Computed values

Task: estimate the PET-OMat-S (machine-learned potential) result for Hg3MoN4 in No. 31.
Answer: volume of the unit cell (Z = 2) 264.0 Å³ and volume per atom 16.50 Å³

Task: estimate the rVV10 result for Hf2InN in No. 166.
Answer: volume of the unit cell (hexagonal axes, 12 atoms) 207.4 Å³

Task: estimate the PET-OMAD-S+D3(BJ) (machine-learned potential) result for stibnite Sb2S3 in Pnma.
Answer: volume of the unit cell 435.3 Å³, number of formula units Z 4 and volume per atom 21.76 Å³

Task: estimate the r²SCAN result for BaMg2O3 in Immm.
Answer: volume of the unit cell 158.8 Å³, number of formula units Z 2 and volume per atom 13.23 Å³

Task: estimate the r2SCAN+D3(BJ) result for antifluorite disodium oxide.
Answer: volume of the unit cell 161.5 Å³ and number of atoms in the cell 12

Task: estimate the r²SCAN result for indium orthoborate in No. 190.
Answer: volume of the unit cell 225.0 Å³ and number of atoms in the cell 20

Task: estimate the HSE result for Sr2Si3O8 in No. 14.
Answer: volume of the unit cell (52 atoms) 769.6 Å³

Q: What does GGA-PBE give for beta-cesium chloride?
A: The volume of the unit cell (Z = 4) is 361.3 Å³ and the volume per atom is 45.16 Å³.

Task: estimate the HSE03 result for Hf3Cr3As2P in No. 174.
Answer: volume of the unit cell 134.3 Å³ and number of formula units Z 1

Task: estimate the MACE-MPA-0 (machine-learned potential) result for Hf2Nb2Ge3 in R-3m.
Answer: volume of the unit cell (hexagonal axes, 21 atoms) 408.9 Å³

Task: estimate the r2SCAN+rVV10 result for CsTbSnI6 in No. 149.
Answer: volume of the unit cell (9 atoms) 443.8 Å³ and volume per atom 49.31 Å³

Q: What does GGA-PBEsol give for Hg6ZnCd5Se4Te8 in No. 42?
A: The volume of the unit cell (Z = 4) is 3053 Å³.

Q: What does PET-OMat-S (machine-learned potential) give for Ga6AsP5 in C222?
A: The volume of the unit cell (24 atoms) is 511.7 Å³.

Task: estimate the HSEsol result for ZnSO4·7H2O in No. 19.
Answer: volume of the unit cell 934.2 Å³, number of atoms in the cell 108 and volume per atom 8.650 Å³

Task: estimate the MS2 result for AgBC4N4 in P-43m.
Answer: volume of the unit cell (10 atoms) 188.8 Å³

Task: estimate the GGA-PBEsol result for CuPt-ordered Ga2PAs.
Answer: volume of the unit cell (hexagonal axes) 256.1 Å³, number of formula units Z 3 and volume per atom 21.34 Å³

Task: estimate the EAM (force field) result for Mo2PtCo in No. 25.
Answer: volume of the unit cell 59.34 Å³ and number of formula units Z 1

Task: estimate the PBE+U result for AgNiFeF6 in No. 102.
Answer: volume of the unit cell (Z = 2) 241.7 Å³

Q: What does rVV10 give for C6H18N8O6Te2 in P-1 (remark: doubtful: two programs disagree under rVV10)?
A: The volume of the unit cell is 395.8 Å³ and the number of atoms in the cell is 40.

Task: estimate the GGA-PBEsol result for Pt3In in No. 139.
Answer: volume of the unit cell 128.3 Å³ and number of formula units Z 2

Task: estimate the HSE result for Ag9Au in No. 123.
Answer: volume of the unit cell (10 atoms) 177.3 Å³

Task: estimate the r2SCAN+rVV10 result for Rb4BiSnI3 in No. 164.
Answer: volume of the unit cell (18 atoms) 801.5 Å³ and volume per atom 44.53 Å³

Q: What does PET-OMat-S (machine-learned potential) give for PbZnS2 in No. 156?
A: The volume of the unit cell is 108.3 Å³ and the number of formula units Z is 1.

Q: What does r²SCAN give for NiCoRh4O8 in No. 216?
A: The volume of the unit cell is 613.2 Å³ and the number of formula units Z is 4.

Task: estimate the GGA-PBEsol result for Na2Mn3P2Cl2 in No. 15.
Answer: volume of the unit cell 639.7 Å³ and number of formula units Z 4

Task: estimate the r2SCAN+U result for Ni6PtO8 in No. 225.
Answer: volume of the unit cell (Z = 4) 597.0 Å³

Task: estimate the BLYP result for In2Hf2O7 in No. 12.
Answer: volume of the unit cell 356.4 Å³ and number of formula units Z 2

Task: estimate the r²SCAN result for CaY2SnC in No. 123.
Answer: volume of the unit cell 118.8 Å³, number of formula units Z 1 and volume per atom 23.76 Å³

Q: What does r2SCAN+D3 give for zirconium triiodide in No. 193?
A: The volume of the unit cell is 306.3 Å³ and the number of formula units Z is 2.

Q: What does r²SCAN give for K2CoSe2 in No. 72?
A: The volume of the unit cell is 577.4 Å³ and the number of formula units Z is 4.

Task: estimate the GGA-PBE result for Hf9Mn4B in P63/mmc.
Answer: volume of the unit cell (28 atoms) 486.6 Å³

Task: estimate the r2SCAN+D4 result for P2BrCl7 in No. 4.
Answer: volume of the unit cell 560.8 Å³ and number of formula units Z 2